DFT results

Within r2SCAN meta-GGA, Mn₇P₄ (P6̄m2) is found to have a minimum manganese–phosphorus bond distance d_min of 2.28 angstrom.

FeYGe₃ (I4mm) was studied in r2SCAN meta-GGA, where its minimum iron–germanium bond distance d_min equals 2.22 angstrom and its minimum yttrium–germanium bond distance d_min equals 3.05 angstrom.

Within r2SCAN meta-GGA, RhIr2InB (P4/mmm) is found to have a minimum iridium–boron bond distance d_min of 2.06 angstrom, a minimum rhodium–boron bond distance d_min of 2.07 angstrom and a minimum rhodium–indium bond distance d_min of 2.92 angstrom.

Within r2SCAN meta-GGA, SrYAuSe2S (Cmcm) is found to have a minimum gold–sulfur bond distance d_min of 2.56 angstrom, a minimum gold–selenium bond distance d_min of 2.59 angstrom, a minimum yttrium–sulfur bond distance d_min of 2.84 angstrom and a minimum strontium–sulfur bond distance d_min of 3.02 angstrom.

Within r2SCAN meta-GGA, Pt₂MoGe₂Si (Pmc2₁) is found to have a minimum platinum–silicon bond distance d_min of 2.41 angstrom, a minimum platinum–germanium bond distance d_min of 2.45 angstrom and a minimum molybdenum–silicon bond distance d_min of 2.54 angstrom.

ZrMn₂F₈ (I4̄) was studied in r2SCAN+U, where its minimum zirconium–fluorine bond distance d_min equals 2.02 angstrom and its minimum manganese–fluorine bond distance d_min equals 2.06 angstrom.

Mg2CuAuAs2 (Pm) was studied in r2SCAN meta-GGA, where its minimum copper–arsenic bond distance d_min equals 2.50 angstrom, its minimum magnesium–copper bond distance d_min equals 2.57 angstrom, its minimum gold–arsenic bond distance d_min equals 2.64 angstrom and its minimum magnesium–gold bond distance d_min equals 2.64 angstrom.

Pd₅Sr₁₅O₂₄ (C2) was studied in r2SCAN meta-GGA, where its minimum palladium–oxygen bond distance d_min equals 2.02 angstrom and its minimum strontium–oxygen bond distance d_min equals 2.44 angstrom.

C3H9N3O2 (P212121) was studied in r2SCAN+rVV10, where its minimum hydrogen–nitrogen bond distance d_min equals 1.01 angstrom, its minimum carbon–hydrogen bond distance d_min equals 1.09 angstrom, its minimum carbon–oxygen bond distance d_min equals 1.25 angstrom and its minimum carbon–nitrogen bond distance d_min equals 1.33 angstrom.

Within r2SCAN meta-GGA, ZnPt₂Y₆ (Immm) is found to have a minimum yttrium–platinum bond distance d_min of 2.76 angstrom and a minimum yttrium–zinc bond distance d_min of 3.08 angstrom.

CoMg₁₄SrO₁₆ (Pmmm) was studied in r2SCAN+U, where its minimum cobalt–oxygen bond distance d_min equals 1.96 angstrom, its minimum magnesium–oxygen bond distance d_min equals 1.96 angstrom and its minimum strontium–oxygen bond distance d_min equals 2.17 angstrom.

Within r2SCAN+U, Li₂CrP₂O₈ (Cc) is found to have a minimum phosphorus–oxygen bond distance d_min of 1.51 angstrom, a minimum chromium–oxygen bond distance d_min of 1.84 angstrom and a minimum lithium–oxygen bond distance d_min of 1.86 angstrom.